DFT results

Within r2SCAN, BaLa2O4 (space group Pnma) is found to have a vib. entropy (50 K) of 21.0 J/(mol K), a vib. entropy (100 K) of 65.1 J/(mol K), a vib. entropy (200 K) of 144.9 J/(mol K), a vib. entropy (298 K) of 204.4 J/(mol K), a vib. entropy (600 K) of 318.5 J/(mol K) and a vib. entropy (1000 K) of 406.0 J/(mol K).